Computed values

Tm2V2O7 (space group Fd-3m) was studied in r2SCAN+U, where its Curie temperature without 4f moments equals 60 K, its mean field temperature without 4f moments equals 87 K, its Curie Weiss temperature without 4f moments equals 87 K, its magnon bandwidth equals 60 meV, its spin wave stiffness equals 105 meV Å² and its exchange stiffness equals 0.69 pJ/m.